First-principles data

When monoclinic Ba1 Cl2 Cu2 O6 Te2 (P21) is calculated with r2SCAN and HSE06 (remark: signs depend on the cell's orientation), the piezoelectric stress coefficient (e14) is -0.01 C/m², the piezoelectric stress coefficient (e16) is 0.08 C/m², the piezoelectric stress coefficient (e21) is 0.13 C/m², the piezoelectric stress coefficient (e22) is 0.07 C/m², the piezoelectric stress coefficient (e23) is 0.09 C/m² and the piezoelectric stress coefficient (e25) is 0.01 C/m². We ran r2SCAN on zinc blende ZnO (remark: signs depend on the cell's orientation) and found that its piezoelectric stress coefficient (e14) is 0.86 C/m². We ran r2SCAN+rVV10 and r2SCAN on MgZnTe2 (Pmn21) (remark: signs depend on the cell's orientation) and found that its piezoelectric stress coefficient (e15) is -0.06 C/m², its piezoelectric stress coefficient (e24) is 0.06 C/m², its piezoelectric stress coefficient (e31) is -0.04 C/m², its piezoelectric stress coefficient (e32) is 0.05 C/m² and its piezoelectric stress coefficient (e33) is -0.02 C/m². We ran r2SCAN on monoclinic ordered CuGaSe1.5S0.5 (C2) (remark: signs depend on the cell's orientation) and found that its piezoelectric stress coefficient (e34) is 0.02 C/m² and its piezoelectric stress coefficient (e36) is 0.00 C/m². When WMo3Te4Se4 (P3m1) is calculated with r2SCAN+rVV10 and r2SCAN (remark: signs depend on the cell's orientation), the piezoelectric stress coefficient (e15) is 0.00 C/m², the piezoelectric stress coefficient (e22) is 0.04 C/m², the piezoelectric stress coefficient (e31) is 0.00 C/m² and the piezoelectric stress coefficient (e33) is -0.01 C/m². We ran r2SCAN+rVV10 and r2SCAN on Ga2TeSe2 (I41md) (remark: signs depend on the cell's orientation) and found that its piezoelectric stress coefficient (e15) is -0.04 C/m², its piezoelectric stress coefficient (e31) is -0.09 C/m² and its piezoelectric stress coefficient (e33) is 0.04 C/m². We ran r2SCAN on triclinic Lu5 O24 Y11 (P1) (remark: signs depend on the cell's orientation) and found that its piezoelectric stress coefficient (e31) is -0.01 C/m², its piezoelectric stress coefficient (e32) is 0.00 C/m², its piezoelectric stress coefficient (e33) is 0.00 C/m², its piezoelectric stress coefficient (e34) is -0.01 C/m², its piezoelectric stress coefficient (e35) is 0.00 C/m² and its piezoelectric stress coefficient (e36) is 0.00 C/m². We ran r2SCAN+rVV10 and r2SCAN on cubic ordered Mg0.125Cd0.875Te (F-43m) (remark: signs depend on the cell's orientation) and found that its piezoelectric stress coefficient (e14) is 0.10 C/m².